According to r²SCAN, TaNb14In (space group P4/mmm) has a unit cell volume of 292.0 Å³ and a number of formula units Z of 1.
At the mBEEF level, V7Pd (space group Im-3m) shows a unit cell volume (Z = 2) of 212.2 Å³.
According to PET-OMat-S (machine-learned potential), Cd4AsSe2I (space group I-4) has a unit cell volume of 518.4 Å³ and a number of formula units Z of 2.
At the MACE-MPA-0 (machine-learned potential) level, TaSiC2 (space group P6_3mc) shows a unit cell volume (Z = 2) of 99.79 Å³ and a volume per atom of 12.47 Å³.
At the r²SCAN level, Ti2PtAl3 (space group Cmmm) shows a unit cell volume of 184.2 Å³ and a number of formula units Z of 2.
According to DFT-LDA, LiLaSb2O7 (space group I-4m2) has a unit cell volume (Z = 2) of 290.5 Å³.
At the PET-MAD-S 1.6 (machine-learned potential) level, Cu2ZnSiSTe3 (space group Cm) shows a unit cell volume of 387.3 Å³, a number of atoms in the cell of 16 and a volume per atom of 24.21 Å³.
At the r²SCAN level, CaLaCu2O4 (space group I4/mmm) shows a unit cell volume (Z = 2) of 202.6 Å³.
At the r2SCAN-L level, Nb2PtAl3 (space group P3m1) shows a unit cell volume of 98.84 Å³ and a number of atoms in the cell of 6.
At the r2SCAN+rVV10 level, Tl3BS3 (space group P2_1/m) shows a unit cell volume of 345.7 Å³ and a number of atoms in the cell of 14.
At the GGA-PBEsol level, Mo4B2SnGe (space group P-6m2) shows a unit cell volume of 112.1 Å³, a number of formula units Z of 1 and a volume per atom of 14.02 Å³.
At the r²SCAN level, cubic perovskite BaFeO3 shows a unit cell volume (5 atoms) of 61.15 Å³.